First-principles data

Crystal, Symmetry, Method, Result
TaNi2, I4/mmm, DFT (r2SCAN), volume of the unit cell 77.57 Å³; number of formula units Z 2
ordered Mo3Al0.5Ga0.5, Pm-3, PET-MAD-S 1.6 (machine-learned potential), volume of the unit cell 121.2 Å³; number of atoms in the cell 8
AuZn5, Amm2, DFT (r2SCAN), volume of the unit cell (12 atoms) 176.3 Å³
AsSb3Zr5, P6_3/mcm, DFT (r2SCAN), volume of the unit cell (18 atoms) 383.8 Å³
CoMn3Nb2, R-3m, DFT (PBEsol), volume of the unit cell (hexagonal axes) 226.4 Å³; number of atoms in the cell 18
beta-GeTe, -, DFT (PBE), volume of the unit cell (Z = 4) 221.1 Å³
CdZn7O8, P3m1, DFT (r2SCAN), volume of the unit cell 196.8 Å³; number of formula units Z 1
B2HNiTa2, P4/mbm, DFT (r2SCAN), volume of the unit cell (12 atoms) 114.0 Å³